First-principles data

| formula | symmetry | measured | functional | remark | result |
|---|---|---|---|---|---|
| La6FeGe2S14 | P3 | La6FeGe2S14 (hexagonal, P63): density 4.59 g/cm³ (calculated from X-ray cell) | r2SCAN meta-GGA | - | E_above_hull 0.0 meV atom⁻¹; cohesive energy 5.21 eV atom⁻¹; calculated density 4.53 g/cm3 |
| 6H-perovskite Ba3BiRu2O9 | - | - | r2SCAN meta-GGA | - | E_above_hull 6 meV atom⁻¹; cohesive energy 5.14 eV atom⁻¹; calculated density 7.08 g/cm3; ΔHf (incl. SOC) -2.006 eV atom⁻¹ |
| Ag6OsF12 | R-3 | - | r2SCAN meta-GGA | - | E_above_hull 28 meV atom⁻¹; cohesive energy 3.34 eV atom⁻¹; calculated density 5.98 g/cm3; ΔHf (incl. SOC) -1.456 eV atom⁻¹ |
| TlAgB2Cl8 | R-3 | - | r2SCAN+rVV10 | - | E_above_hull 4 meV atom⁻¹; cohesive energy 3.49 eV atom⁻¹; calculated density 3.82 g/cm3; ΔHf (incl. SOC) -1.092 eV atom⁻¹ |
| C5H11IN2OS | P-1 | - | r2SCAN+rVV10 | - | E_above_hull 135 meV atom⁻¹; cohesive energy 4.14 eV atom⁻¹; calculated density 1.99 g/cm3; ΔHf (incl. SOC) -0.275 eV atom⁻¹ |
| Sc7Cl10 | C2/m | - | r2SCAN meta-GGA | - | E_above_hull 16 meV atom⁻¹; cohesive energy 4.40 eV atom⁻¹; calculated density 2.67 g/cm3 |
| Tl2AcReO6 | C2/m | - | r2SCAN meta-GGA | - | E_above_hull 53 meV atom⁻¹; cohesive energy 5.22 eV atom⁻¹; calculated density 9.31 g/cm3; ΔHf (incl. SOC) -1.944 eV atom⁻¹ |
| AcMgPbI | R-3m | - | r2SCAN+rVV10 | - | E_above_hull 24 meV atom⁻¹; cohesive energy 3.50 eV atom⁻¹; calculated density 6.49 g/cm3; ΔHf (incl. SOC) -0.961 eV atom⁻¹ |
| Cs3PuS3 | P-1 | - | r2SCAN+rVV10 | - | E_above_hull 99 meV atom⁻¹; cohesive energy 3.75 eV atom⁻¹; calculated density 4.33 g/cm3; ΔHf (incl. SOC) -1.562 eV atom⁻¹ |
| Ca2BeGe2O7 | P-421m | - | r2SCAN meta-GGA | - | E_above_hull 0.0 meV atom⁻¹; cohesive energy 5.58 eV atom⁻¹; calculated density 3.91 g/cm3 |
| Gd2Co7B3 | P6/mmm | - | r2SCAN meta-GGA | - | E_above_hull 38 meV atom⁻¹; cohesive energy 5.26 eV atom⁻¹; calculated density 9.04 g/cm3 |
| LiTlMn2Br6 | C2/c | - | r2SCAN+U+rVV10 | - | E_above_hull 100 meV atom⁻¹; calculated density 4.21 g/cm3; ΔHf (incl. SOC) -1.184 eV atom⁻¹ |
| KAc2CuO5 | P4/mbm | - | r2SCAN meta-GGA | - | E_above_hull 7 meV atom⁻¹; cohesive energy 5.40 eV atom⁻¹; calculated density 7.26 g/cm3; ΔHf (incl. SOC) -2.508 eV atom⁻¹ |
| NaHg2F5 | Cmcm | - | r2SCAN meta-GGA | - | E_above_hull 48 meV atom⁻¹; cohesive energy 2.70 eV atom⁻¹; calculated density 6.05 g/cm3; ΔHf (incl. SOC) -1.886 eV atom⁻¹ |
| bixbyite Tm2O3 | - | density 8.9 g/cm³ | r2SCAN meta-GGA | 4f levels left out | E_above_hull 0.0 meV atom⁻¹; calculated density 9.15 g/cm3 |
| CuTiF6 | C2/c | - | r2SCAN+U | - | E_above_hull 9 meV atom⁻¹; calculated density 3.86 g/cm3 |
| LiNpF5 | C2/c | - | r2SCAN meta-GGA | - | E_above_hull 88 meV atom⁻¹; cohesive energy 5.18 eV atom⁻¹; calculated density 4.78 g/cm3; ΔHf (incl. SOC) -3.700 eV atom⁻¹ |
| Rb2Tc3Se6 | C2/c | - | r2SCAN+rVV10 | - | E_above_hull 0.0 meV atom⁻¹; cohesive energy 4.32 eV atom⁻¹; calculated density 5.66 g/cm3 |
| Tl2CeAg2Te4 | C2/m | - | r2SCAN+rVV10 | - | E_above_hull 2 meV atom⁻¹; cohesive energy 3.49 eV atom⁻¹; calculated density 7.77 g/cm3; ΔHf (incl. SOC) -0.638 eV atom⁻¹ |
| CuCoCrO4 | P4122 | - | r2SCAN+U | One compound that might be among its lowest competing phases, Cu5Co19O32 (structure by analogy, space group R3m, with 56 atoms in its primitive cell), went uncalculated, so the energy above the hull may be too low | E_above_hull 18 meV atom⁻¹ |
| RbIn2AcCl6 | R3 | - | r2SCAN+rVV10 | - | E_above_hull 115 meV atom⁻¹; cohesive energy 3.74 eV atom⁻¹; calculated density 3.80 g/cm3; ΔHf (incl. SOC) -1.950 eV atom⁻¹ |
| Sr2Zr7O16 | R-3 | - | r2SCAN meta-GGA | - | E_above_hull 0.0 meV atom⁻¹; cohesive energy 7.24 eV atom⁻¹; calculated density 5.57 g/cm3 |
| weberite Pb2Sb2O7 | Ima2 | - | r2SCAN meta-GGA | - | E_above_hull 4 meV atom⁻¹; cohesive energy 4.29 eV atom⁻¹; calculated density 8.24 g/cm3; ΔHf (incl. SOC) -1.437 eV atom⁻¹ |
| Ba2AcPaAs4 | P2/m | - | r2SCAN+rVV10 | - | E_above_hull 18 meV atom⁻¹; cohesive energy 4.88 eV atom⁻¹; calculated density 6.66 g/cm3; ΔHf (incl. SOC) -1.470 eV atom⁻¹ |
| W2MoTe4Se2 | P3m1 | - | r2SCAN+rVV10 | - | E_above_hull 51 meV atom⁻¹; cohesive energy 4.54 eV atom⁻¹; calculated density 8.48 g/cm3; ΔHf (incl. SOC) -0.272 eV atom⁻¹ |
| C18H22N4O6 | P-1 | - | r2SCAN+rVV10 | - | E_above_hull 150 meV atom⁻¹; cohesive energy 4.87 eV atom⁻¹; calculated density 1.51 g/cm3 |
| Cs3Sc3ZrTe8 | R-3m | - | r2SCAN+rVV10 | - | E_above_hull 2 meV atom⁻¹; cohesive energy 4.14 eV atom⁻¹; calculated density 4.94 g/cm3; ΔHf (incl. SOC) -1.396 eV atom⁻¹ |
| CuMoTeO6 | P21212 | - | r2SCAN+rVV10 | - | E_above_hull 25 meV atom⁻¹; cohesive energy 4.78 eV atom⁻¹; calculated density 5.53 g/cm3; ΔHf (incl. SOC) -1.468 eV atom⁻¹ |
| NpIrSn | Amm2 | - | r2SCAN meta-GGA | - | E_above_hull 0.0 meV atom⁻¹; cohesive energy 5.67 eV atom⁻¹; calculated density 14.04 g/cm3; ΔHf (incl. SOC) -0.732 eV atom⁻¹ |
| NaRuMo2O8 | C2/m | - | r2SCAN+U | - | E_above_hull 59 meV atom⁻¹; calculated density 4.21 g/cm3 |
| CsRbAgBi | Ama2 | - | r2SCAN+rVV10 | - | E_above_hull 10 meV atom⁻¹; cohesive energy 2.23 eV atom⁻¹; calculated density 5.46 g/cm3; ΔHf (incl. SOC) -0.390 eV atom⁻¹ |
| CsRb3Cu2P2 | Pm | - | r2SCAN+rVV10 | - | E_above_hull 5 meV atom⁻¹; cohesive energy 2.73 eV atom⁻¹; calculated density 4.09 g/cm3 |